Computed values

1. LaSiTe3 [#148]: r²SCAN+rVV10, harmonic, at constant volume constant-volume heat capacity at 298 K (r2SCAN, harmonic approximation) 117.5 J/(mol K)
2. Ba3Sc2O5Te [#123]: DFT (r2SCAN) S_vib at 50 K 35 J/(mol K), S_vib at 100 K 106 J/(mol K), S_vib at 200 K 224 J/(mol K), S_vib at 298 K 315 J/(mol K), S_vib at 600 K 491 J/(mol K), S_vib at 1000 K 628 J/(mol K)
3. VPd3 [Pm-3m], +1.5% uniaxial strain along [111]: PBEsol+DMFT (remark: not the ground state) electronic specific heat coefficient Cel/T 74.60 mJ/(mol K²)
4. La3Ga4Ge2 [C2/m]: DFT (r2SCAN) energy above the convex hull 0.0 meV atom⁻¹, crystal binding energy relative to isolated atoms 4.29 eV/atom, total density of states (TDOS) at EF 0.32 per eV per atom, unrenormalised electronic heat capacity coefficient 6.93 mJ/(mol K²), mass density 6.59 g/cm^3
5. intermetallic Mg2HfAu3 [#123]: DFT (r2SCAN) energy above the convex hull 35 meV atom⁻¹, crystal binding energy relative to isolated atoms 3.91 eV/atom, total density of states (TDOS) at EF 0.40 per eV per atom, unrenormalised electronic heat capacity coefficient 5.70 mJ/(mol K²), mass density 12.49 g/cm^3, formation energy per atom including spin-orbit coupling -0.581 eV/atom
6. RhPdGa [I4mm], (110) surface, 12.3 Å film: PBEsol+DMFT electronic specific heat coefficient Cel/T 4.506 mJ/(mol K²)
7. strontium platinum tin silicide (Sr2Pt6SnSi) [#12]: DFT (r2SCAN) energy above the convex hull 84 meV atom⁻¹, crystal binding energy relative to isolated atoms 5.35 eV/atom, total density of states (TDOS) at EF 0.28 per eV per atom, unrenormalised electronic heat capacity coefficient 6.6 mJ/(mol K²), mass density 11.48 g/cm^3, formation energy per atom including spin-orbit coupling -0.749 eV/atom
8. Cu2Ga2SeS3 [#5]: DFT (r2SCAN) S_vib at 50 K 27.2 J/(mol K), S_vib at 100 K 82.4 J/(mol K), S_vib at 200 K 178.4 J/(mol K), S_vib at 298 K 248.0 J/(mol K), S_vib at 600 K 380.0 J/(mol K), S_vib at 1000 K 480.8 J/(mol K)
9. intermetallic Co6ZnGaPb4 [#191]: PBEsol+DMFT electronic specific heat coefficient Cel/T 85.21 mJ/(mol K²)
10. distrontium germanide (Sr2Ge) [#225]: PET-OMAD-S (machine-learned potential) mean linear thermal expansivity at 300 K 19.67 ppm/K, mode-averaged Grüneisen parameter at T = 300 K 1.381, Cp (300 K) 75.21 J/(mol K), S(298.15 K) 138.81 J/(mol K)
11. cobalt nickel tungsten antimonide (CoNiW2Sb4) [#164]: PBEsol+DMFT electronic specific heat coefficient Cel/T 10.352 mJ/(mol K²)
12. Co2Al9 with Fe on 1 of 4 Co sites and Pb on 2 of 18 Al sites: DFT (r2SCAN) (remark: it fails the test of stability) volume change relative to the constituent elements -3.99 %, formation energy -0.129 eV/atom, energy relative to competing phases 0.12 eV/atom
13. intermetallic LaAgAuIn [#216]: DFT (r2SCAN) energy above the convex hull 61 meV atom⁻¹, crystal binding energy relative to isolated atoms 3.74 eV/atom, total density of states (TDOS) at EF 0.37 per eV per atom, unrenormalised electronic heat capacity coefficient 3.44 mJ/(mol K²), mass density 9.97 g/cm^3, formation energy per atom including spin-orbit coupling -0.591 eV/atom
14. HfTiGe [I4/mmm]: PBEsol+DMFT electronic specific heat coefficient Cel/T 8.316 mJ/(mol K²)
15. intermetallic ScZrPt2Zn2 [#164]: DFT (r2SCAN) energy above the convex hull 91 meV atom⁻¹, crystal binding energy relative to isolated atoms 4.88 eV/atom, total density of states (TDOS) at EF 0.51 per eV per atom, unrenormalised electronic heat capacity coefficient 7.26 mJ/(mol K²), mass density 10.75 g/cm^3, formation energy per atom including spin-orbit coupling -0.867 eV/atom
16. nickel palladium germanide (Ni5PdGe3) [#38]: PBEsol+DMFT electronic specific heat coefficient Cel/T 7.155 mJ/(mol K²)